Calculated properties

When AlGaYLa (F-43m) is calculated with r²SCAN, the volume is 25.1 Å³ per atom.
When Zn$_2$IrSc (I4/mmm) is calculated with HSE06, the calculated band gap is 0.00 eV.
We ran r²SCAN on Ag5F2 (C2/m) and found that its mean Bader basin volume (Ag) is 17.2 Å³ and its mean Bader basin volume (F) is 11.8 Å³.
When Zn3Te2Se (Imm2) (temperature: 300) is calculated with r²SCAN, the lattice thermal conductivity in its best direction at 300 K by the Boltzmann equation in r2SCAN is 11.97 W/(m K), the mean lattice thermal conductivity with one isotope of each element at 300 K by the Boltzmann equation in r2SCAN is 11.92 W/(m K), the share of the heat-carrying phonons' scattering that is by four-phonon collisions at 300 K by the Boltzmann equation in r2SCAN is 14.2 %, the free path beyond which half of the heat is carried at 300 K by the Boltzmann equation in r2SCAN is 120.8 nm, the lattice thermal conductivity along a at 300 K by the Boltzmann equation in r2SCAN is 11.97 W/(m K) and the lattice thermal conductivity along b at 300 K by the Boltzmann equation in r2SCAN is 11.17 W/(m K).
We ran r2SCAN+U shifted to the HSE06 gap on Fe$_2$HoBaO$_5$ (Pmma) and found that its refractive index at long wavelengths is 2.17, its electronic permittivity is 4.70, its refractive index at 589 nm is 2.28, its birefringence at long wavelengths is 0.064, its birefringence at 589 nm is 0.114 and its onset of direct absorption at 1 per μm is 2.34 eV.
When AsTeSe (C2/m) is calculated with r2SCAN+rVV10, the electrons per atom (filled shells, As 4s) is 1.9, the band centre from the valence band top (filled shells, As 4s) is -10.81 eV, the electrons per atom (filled shells, As 4p) is 2.9, the electrons per atom (filled shells, Te 5s) is 1.9, the band centre from the valence band top (filled shells, Te 5s) is -11.50 eV and the electrons per atom (filled shells, Te 5p) is 4.0.
When the ZrSiO$_4$(101)/Au(001) interface is calculated with r2SCAN+rVV10 (remark: this method failed a lab check: a work of adhesion's change between two substrates), the work of separation is 0.92 J/m², the work of adhesion (at most twice the metal's surface energy) is 0.92 J/m² and the contact angle is 110 degrees.
We ran r²SCAN on In$_5$CuPtSr (Imm2) and found that its mean Bader basin volume (Sr) is 21.1 Å³, its mean Bader basin volume (Pt) is 27.0 Å³, its mean Bader basin volume (Cu) is 19.1 Å³ and its mean Bader basin volume (In) is 23.8 Å³.
We ran r2SCAN shifted to the HSE06 gap on HfTiO4 (Cmmm) and found that its refractive index at 589 nm (along a) is 2.29, its refractive index at 589 nm (along b) is 2.21 and its refractive index at 589 nm (along c) is 2.40. When HfTiO4 (orthorhombic, Pbcn) is measured, the refractive index is 2.08 (film, at 550 nm, as deposited, XPS Hf:Ti 0.48:0.52) and the refractive index is 2.2 (film, at 550 nm, annealed, XPS Hf:Ti 0.38:0.62).
When the CdI2-type FeCl$_2$(0001) surface is calculated with r2SCAN+rVV10, the surface ionization energy is 5.62 eV.
When mobile electrons in chalcopyrite ZnGeAs$_2$ is calculated with r2SCAN with spin–orbit coupling (remark: The undoped crystal's own electrons and holes change the coefficient by 10 μV/K or more up to 10¹⁸ per cm³ at 900 K, and the second set's often at heavier doping and lower temperature too. Those values hang on the gap, and on giving electrons and holes the same relaxation time. r2SCAN usually makes a gap too narrow. HSE06 gives these bands a gap of 0.96 eV), the Seebeck coefficient at 300 K (doping 1e+18 per cm³) is -124 μV/K, the Seebeck coefficient at 300 K (doping 1e+19 per cm³) is -73 μV/K and the Seebeck coefficient at 300 K (doping 1e+20 per cm³) is -85 μV/K.
We ran r²SCAN on Ba5Pt5Zn2 (C2/m) and found that its interband ε2 (0.5 eV) is 34, its interband ε2 (0.75 eV) is 30, its interband ε2 (1 eV) is 24, its interband ε2 (1.25 eV) is 17, its interband ε2 (1.5 eV) is 15 and its interband ε2 (2 eV) is 11.
When PbSnBe$_2$As$_4$ (I-4) (pressurized to 3 GPa) is calculated with MS1, the calculated smallest direct gap is 0.527 eV.
When Al$_5$GaP$_5$As (Cm) is calculated with PET-OMAD-S (machine-learned potential), the volume is 20.8 Å³ per atom.
We ran r²SCAN on CsCO (I4/mmm) and found that its distance to the next valence band is 0.00 eV.
We ran r²SCAN on Sn$_2$PdIrLa (P2$_1$/m) and found that its interband ε2 (0.5 eV) is 52, its interband ε2 (0.75 eV) is 57, its interband ε2 (1 eV) is 43, its interband ε2 (1.25 eV) is 24, its interband ε2 (1.5 eV) is 15 and its interband ε2 (2 eV) is 10.
When Ga$_2$CuCaBa$_2$F$_{14}$ (C2/c) is calculated with r2SCAN+U, the other spins edge below the valence band top is 0.48 eV and the other spins edge above the conduction band bottom is 2.69 eV.
We ran r²SCAN on Ag$_2$RhMg$_8$ (Immm) and found that its shear modulus is 30.3 GPa, its Young's modulus is 77.6 GPa, its Poisson ratio is 0.28, its density is 4.04 g/cm³, its hydrostatic bulk modulus is 58.3 GPa and its universal anisotropy index is 1.3.
When electrons trapped by the film itself in amorphous Al–Si–O (25 at.% Al, 12.5 at.% Si and 62.5 at.% O) is calculated with HSE06 (remark: this method failed its lab check; a learned potential made the glass; HSE06 spreads holes too much in silica), the standard deviation over sites of the transition level above valence band (-1/-2) is 0.46 eV and the standard deviation over sites of the transition level above valence band (0/-2) is 0.18 eV.
When PdV$_2$ (Fmmm) is calculated with SCAN+rVV10, the energy of formation is -0.20 eV per atom.
When Ni$_{10}$HfLa (Pmmm) is calculated with r²SCAN, the electrons per atom (filled shells, Ni 3d) is 8.8 and the band centre from the Fermi level (filled shells, Ni 3d) is -2.04 eV.
When GaAl3Sb4 (P-43m) is calculated with GLLB-SC, the hole mass (harmonic mean over directions) is 0.172 m_e.
When Ca3Zn2Si4 (C2/m) is calculated with r²SCAN, the bulk modulus is 65 GPa.
When Ga2O3 (Ia-3) is calculated with r²SCAN, the field gradient Vzz (O) is -2.64 ×10²¹ V/m², the field gradient's asymmetry (O) is 0.38, the quadrupole coupling size (O) is 1.63 MHz and the highest NQR line (O) is 0.477 MHz.